With r2SCAN+rVV10, we obtain for rhombohedral SrPb₃I₈ in R-3m a cell volume V (hexagonal axes, 36 atoms) of 1561 Å³ and a volume per atom of 43.36 Å³.

Calculations on orthorhombic Cs₂S₃ in Cmc2₁ with DFT (r2SCAN) yield a cell volume V of 702.7 Å³ and a number of atoms in the cell of 20.

With vdW-DF-cx, we obtain for CdSnN2 in I-42d a cell volume V (Z = 4) of 251.2 Å³.

Calculations on orthorhombic Cs₂Zr₁₁NbTe₈ in Pmma with DFT (r2SCAN) yield a cell volume V (Z = 2) of 1348 Å³.

Calculations on orthorhombic SrHgGeSe₄ in Ama2 with DFT-PBEsol yield a cell volume V (Z = 4) of 765.6 Å³.

With PET-OMat-S (machine-learned potential), we obtain for rhombohedral Ga₅PAs₄ in R3m a cell volume V (hexagonal axes) of 696.3 Å³, a number of formula units Z of 3 and a volume per atom of 23.21 Å³.

With SevenNet-l3i5 (machine-learned potential), we obtain for trigonal Ge₂SbAuTe₅ in P3m1 a cell volume V of 257.0 Å³ and a number of atoms in the cell of 9.

With DFT (r2SCAN), we obtain for cubic ZnRu₂O₄ in Fd-3m a cell volume V (56 atoms) of 616.6 Å³.

With hybrid DFT (HSE06), we obtain for tetragonal Ag₂ZnGeTe₄ in I-4 a cell volume V of 492.6 Å³ and a number of formula units Z of 2.

With r2SCAN+rVV10, we obtain for tetragonal Ag₃BiTe₄ in I-42m a cell volume V (Z = 2) of 532.5 Å³ and a volume per atom of 33.28 Å³.

With r2SCAN+D3(BJ)-ATM, we obtain for orthorhombic Hf₂Pd₂LiAg in Amm2 a cell volume V (Z = 2) of 204.2 Å³.

With rev-vdW-DF2, we obtain for 1T-MoS₂ in P-3m1 a cell volume V (3 atoms) of 52.83 Å³ and a volume per atom of 17.61 Å³.

With r2SCAN+rVV10, we obtain for tetragonal Cd₂ZnBeS₄ in I-4 a cell volume V (Z = 2) of 325.9 Å³.

Calculations on rock-salt NaCl in Fm-3m with PET-OMAD-S (machine-learned potential) yield a cell volume V (8 atoms) of 176.6 Å³.

With SevenNet-l3i5 (machine-learned potential), we obtain for cubic Ni₂Sn in Fd-3m a cell volume V of 339.8 Å³, a number of formula units Z of 8 and a volume per atom of 14.16 Å³.

Calculations on TaRuO4 in P21/c with MACE-MPA-0 (machine-learned potential) yield a cell volume V of 126.7 Å³ and a number of atoms in the cell of 12.

Calculations on NiSi2 in Fm-3m with hybrid DFT (HSE06) yield a cell volume V of 156.1 Å³ and a number of formula units Z of 4.

With hybrid DFT (HSE06), we obtain for monoclinic KCr₃O₈ in C2/m a cell volume V of 368.6 Å³ and a number of formula units Z of 2.

With DFT (r2SCAN), we obtain for tetragonal ordered Hf₀.₅Zr₀.₅IrSb in P-42m a cell volume V of 258.3 Å³ and a number of atoms in the cell of 12.

Calculations on monoclinic FeAuSi₂ in P2₁ with DFT (r2SCAN) yield a cell volume V (Z = 20) of 1109 Å³.

With DFT (r2SCAN), we obtain for monoclinic ordered Ba₀.₅Ca₀.₅N₆ in Pm a cell volume V (14 atoms) of 204.4 Å³.

With r2SCAN+U, we obtain for triclinic KFe₄Si₃O₁₂ in P1 a cell volume V (20 atoms) of 250.6 Å³.

Calculations on tetragonal LiMgOF in P4/mmm with DFT (r2SCAN) yield a cell volume V of 36.36 Å³, a number of formula units Z of 1 and a volume per atom of 9.090 Å³.

With DFT (r2SCAN), we obtain for orthorhombic Cu₂CdGeS₂Te₂ in Ama2 a cell volume V of 769.2 Å³ and a number of atoms in the cell of 32.